r²SCAN gives Y2AgAu3Al4 (space group P-4m2) a formation energy relative to the convex hull of 0.0 meV/atom, a crystal binding energy relative to isolated atoms of 4.28 eV per atom, a DOS at the Fermi level of 0.41 per eV per atom, a band-structure Sommerfeld coefficient γ_band of 9.6 mJ/(mol K²), a mass density of 8.39 g cm⁻³ and an energy of formation including the spin-orbit interaction of -0.732 eV per atom.

r²SCAN predicts that Ta6NbPt (space group Amm2) has a formation energy relative to the convex hull of 65 meV/atom, a crystal binding energy relative to isolated atoms of 7.67 eV per atom, a DOS at the Fermi level of 0.81 per eV per atom, a band-structure Sommerfeld coefficient γ_band of 15.28 mJ/(mol K²), a mass density of 16.31 g cm⁻³ and an energy of formation including the spin-orbit interaction of -0.199 eV per atom.

PBEsol+DMFT gives Mo4SiC2P (space group P-6m2) a γ_el of 13.664 mJ/(mol K²).

PBEsol+DMFT predicts that NiB (space group P2_1/m) has a γ_el of 1.420 mJ/(mol K²).

GGA-PBEsol gives Ta2Nb (space group I4/mmm) a min. optical phonon freq. at Γ (imag. as negative) of 138.5 cm⁻¹, a directionally averaged linear coefficient of thermal expansion (CTE) at room temperature of 6.796 10⁻⁶/K, an average Grüneisen parameter at room temperature of 1.736, a heat capacity at constant pressure (300 K) of 75.78 J/(mol K) and an absolute entropy at 298.15 K of 117.21 J/(mol K).

r²SCAN gives La8Ti (space group I4/mmm) a formation energy relative to the convex hull of 92 meV/atom, a crystal binding energy relative to isolated atoms of 3.92 eV per atom, a DOS at the Fermi level of 1.26 per eV per atom, a band-structure Sommerfeld coefficient γ_band of 26.82 mJ/(mol K²) and a mass density of 6.16 g cm⁻³.

r²SCAN gives Sr3Ta2O7 (space group I4/mmm) a formation energy relative to the convex hull of 78 meV/atom, a crystal binding energy relative to isolated atoms of 6.53 eV per atom, a DOS at the Fermi level of 0.20 per eV per atom, a band-structure Sommerfeld coefficient γ_band of 5.8 mJ/(mol K²), a mass density of 7.31 g cm⁻³ and an energy of formation including the spin-orbit interaction of -3.095 eV per atom.

r²SCAN gives CoNi3 (space group Cmmm) a formation energy relative to the convex hull of 19 meV/atom, a crystal binding energy relative to isolated atoms of 4.67 eV per atom, a DOS at the Fermi level of 0.98 per eV per atom, a band-structure Sommerfeld coefficient γ_band of 9.24 mJ/(mol K²) and a mass density of 9.22 g cm⁻³.